When Ba2IrZn2 (C2/m) is calculated with DFT-r2SCAN, the unscreened intraband plasma energy is 2.49 eV, the minimum principal-axis bare plasma energy ħω_p,min is 2.24 eV, the lowest-energy plasmon is 10.55 eV, the αs (opaque sample) is 49 %, the luminous transmittance T_lum for a 10 nm thin film is 30 % and the width of the hyperbolic region is 0.00 eV.
When Y6PdSe5 (C2/m) is calculated with DFT-r2SCAN, the unscreened intraband plasma energy is 1.88 eV, the minimum principal-axis bare plasma energy ħω_p,min is 1.70 eV, the lowest-energy plasmon is 12.15 eV, the Q_LSP (−ε′/ε″) at 633 nm is 0.58, the αs (opaque sample) is 51 % and the luminous transmittance T_lum for a 10 nm thin film is 60 %.
We ran DFT-r2SCAN on LaNbSi3 (P63/mmc) and found that its unscreened intraband plasma energy is 3.12 eV, its minimum principal-axis bare plasma energy ħω_p,min is 2.94 eV, its lowest-energy plasmon is 16.12 eV, its αs (opaque sample) is 50 %, its luminous transmittance T_lum for a 10 nm thin film is 21 % and its width of the hyperbolic region is 0.00 eV.
We ran DFT-r2SCAN on Zn4Al (I4/m) and found that its unscreened intraband plasma energy is 11.30 eV, its minimum principal-axis bare plasma energy ħω_p,min is 11.09 eV, its lowest-energy plasmon is 13.27 eV, its Q_LSP (−ε′/ε″) at 633 nm is 7.1, its αs (opaque sample) is 9 % and its luminous transmittance T_lum for a 10 nm thin film is 26 %.
We ran DFT-r2SCAN on Ca3Cu2Ga4 (C2/m) and found that its unscreened intraband plasma energy is 3.94 eV, its minimum principal-axis bare plasma energy ħω_p,min is 2.87 eV, its lowest-energy plasmon is 12.78 eV, its Q_LSP (−ε′/ε″) at 633 nm is 0.62, its αs (opaque sample) is 37 % and its luminous transmittance T_lum for a 10 nm thin film is 29 %.
When Ti2Pd9Pt (P4/mmm) is calculated with DFT-r2SCAN, the unscreened intraband plasma energy is 3.60 eV, the minimum principal-axis bare plasma energy ħω_p,min is 2.23 eV, the lowest-energy plasmon is 8.63 eV, the Q_LSP (−ε′/ε″) at 633 nm is 0.19, the αs (opaque sample) is 34 % and the luminous transmittance T_lum for a 10 nm thin film is 12 %.
We ran DFT-r2SCAN on Sr2MgNi3Sn4 (P-4m2) and found that its unscreened intraband plasma energy is 4.31 eV, its minimum principal-axis bare plasma energy ħω_p,min is 3.39 eV, its lowest-energy plasmon is 12.90 eV, its Q_LSP (−ε′/ε″) at 633 nm is 0.37, its αs (opaque sample) is 42 % and its luminous transmittance T_lum for a 10 nm thin film is 43 %.
When TaTcSi (P-62m) is calculated with DFT-r2SCAN, the unscreened intraband plasma energy is 2.80 eV, the minimum principal-axis bare plasma energy ħω_p,min is 2.31 eV, the lowest-energy plasmon is 22.70 eV, the αs (opaque sample) is 46 %, the luminous transmittance T_lum for a 10 nm thin film is 16 % and the width of the hyperbolic region is 0.00 eV.
When BaSrGaSi (Amm2) is calculated with DFT-r2SCAN, the unscreened intraband plasma energy is 2.00 eV, the minimum principal-axis bare plasma energy ħω_p,min is 0.77 eV, the lowest-energy plasmon is 11.04 eV, the αs (opaque sample) is 58 %, the luminous transmittance T_lum for a 10 nm thin film is 32 % and the width of the hyperbolic region is 0.13 eV.
We ran DFT-r2SCAN on CaPdGa2Ge (Imm2) and found that its unscreened intraband plasma energy is 4.91 eV, its minimum principal-axis bare plasma energy ħω_p,min is 4.74 eV, its lowest-energy plasmon is 14.28 eV, its αs (opaque sample) is 45 %, its luminous transmittance T_lum for a 10 nm thin film is 23 % and its width of the hyperbolic region is 0.00 eV.
When Cu2SeF (C2/m) is calculated with DFT-r2SCAN, the unscreened intraband plasma energy is 3.38 eV, the minimum principal-axis bare plasma energy ħω_p,min is 1.43 eV, the lowest-energy plasmon is 16.03 eV, the Q_LSP (−ε′/ε″) at 633 nm is 0.27, the αs (opaque sample) is 53 % and the luminous transmittance T_lum for a 10 nm thin film is 74 %.
When Hf2FePd (P4/mmm) is calculated with DFT-r2SCAN, the unscreened intraband plasma energy is 4.31 eV, the minimum principal-axis bare plasma energy ħω_p,min is 2.84 eV, the lowest-energy plasmon is 12.83 eV, the Q_LSP (−ε′/ε″) at 633 nm is 0.04, the αs (opaque sample) is 42 % and the luminous transmittance T_lum for a 10 nm thin film is 30 %.
We ran DFT-r2SCAN on Sr2Pd4InAs3 (P-4m2) and found that its unscreened intraband plasma energy is 4.18 eV, its minimum principal-axis bare plasma energy ħω_p,min is 3.34 eV, its lowest-energy plasmon is 13.02 eV, its Q_LSP (−ε′/ε″) at 633 nm is 0.67, its αs (opaque sample) is 40 % and its luminous transmittance T_lum for a 10 nm thin film is 49 %.
We ran DFT-r2SCAN on BaAu10Sb (Pmmm) and found that its unscreened intraband plasma energy is 4.06 eV, its minimum principal-axis bare plasma energy ħω_p,min is 3.75 eV, its Q_LSP (−ε′/ε″) at 633 nm is 0.39, its αs (opaque sample) is 38 %, its luminous transmittance T_lum for a 10 nm thin film is 30 % and its width of the hyperbolic region is 0.00 eV.
We ran r2SCAN+rVV10 on CsPd2Cl8 (P2/m) and found that its unscreened intraband plasma energy is 2.60 eV, its minimum principal-axis bare plasma energy ħω_p,min is 0.10 eV, its lowest-energy plasmon is 3.49 eV, its energy width of the transparent range above the plasmon is 4.48 eV, its αs (opaque sample) is 63 % and its luminous transmittance T_lum for a 10 nm thin film is 55 %.
When Sc2RuCu (P4/mmm) is calculated with DFT-r2SCAN, the unscreened intraband plasma energy is 5.41 eV, the minimum principal-axis bare plasma energy ħω_p,min is 5.30 eV, the lowest-energy plasmon is 12.73 eV, the αs (opaque sample) is 42 %, the luminous transmittance T_lum for a 10 nm thin film is 30 % and the width of the hyperbolic region is 0.00 eV.
When Mg3Pd3Au2 (Pmmm) is calculated with DFT-r2SCAN, the unscreened intraband plasma energy is 5.56 eV, the minimum principal-axis bare plasma energy ħω_p,min is 4.98 eV, the Q_LSP (−ε′/ε″) at 633 nm is 0.73, the αs (opaque sample) is 32 %, the luminous transmittance T_lum for a 10 nm thin film is 29 % and the width of the hyperbolic region is 0.00 eV.
When YPt2In (P63/mmc) is calculated with DFT-r2SCAN, the unscreened intraband plasma energy is 4.78 eV, the minimum principal-axis bare plasma energy ħω_p,min is 4.16 eV, the lowest-energy plasmon is 12.33 eV, the Q_LSP (−ε′/ε″) at 633 nm is 0.29, the αs (opaque sample) is 40 % and the luminous transmittance T_lum for a 10 nm thin film is 34 %.
We ran r2SCAN+rVV10 on Sr4Ge2Bi5 (P2/m) and found that its unscreened intraband plasma energy is 4.25 eV, its minimum principal-axis bare plasma energy ħω_p,min is 3.56 eV, its lowest-energy plasmon is 11.46 eV, its Q_LSP (−ε′/ε″) at 633 nm is 0.44, its αs (opaque sample) is 43 % and its luminous transmittance T_lum for a 10 nm thin film is 36 %.
When YNiPdSn (F-43m) is calculated with DFT-r2SCAN, the unscreened intraband plasma energy is 4.12 eV, the lowest-energy plasmon is 13.10 eV, the Q_LSP (−ε′/ε″) at 633 nm is 0.27, the αs (opaque sample) is 44 %, the luminous transmittance T_lum for a 10 nm thin film is 34 % and the average imaginary part of the interband relative permittivity (800–2500 nm) is 31.
When ZrPd2Au (I4/mmm) is calculated with DFT-r2SCAN, the unscreened intraband plasma energy is 4.55 eV, the minimum principal-axis bare plasma energy ħω_p,min is 4.32 eV, the lowest-energy plasmon is 11.87 eV, the αs (opaque sample) is 49 %, the luminous transmittance T_lum for a 10 nm thin film is 17 % and the width of the hyperbolic region is 0.00 eV.
When AcRu2Si2 (I4/mmm) is calculated with DFT-r2SCAN, the unscreened intraband plasma energy is 3.95 eV, the minimum principal-axis bare plasma energy ħω_p,min is 3.23 eV, the lowest-energy plasmon is 15.06 eV, the αs (opaque sample) is 52 %, the luminous transmittance T_lum for a 10 nm thin film is 29 % and the width of the hyperbolic region is 0.00 eV.
When CsPaPt2Sb2 (P-3m1) is calculated with r2SCAN+rVV10, the unscreened intraband plasma energy is 1.34 eV, the minimum principal-axis bare plasma energy ħω_p,min is 0.75 eV, the lowest-energy plasmon is 11.36 eV, the αs (opaque sample) is 59 %, the luminous transmittance T_lum for a 10 nm thin film is 34 % and the width of the hyperbolic region is 0.00 eV.
When Ca2PdZn (P4/mmm) is calculated with DFT-r2SCAN, the unscreened intraband plasma energy is 5.97 eV, the minimum principal-axis bare plasma energy ħω_p,min is 5.28 eV, the lowest-energy plasmon is 10.11 eV, the Q_LSP (−ε′/ε″) at 633 nm is 1.2, the αs (opaque sample) is 31 % and the luminous transmittance T_lum for a 10 nm thin film is 52 %.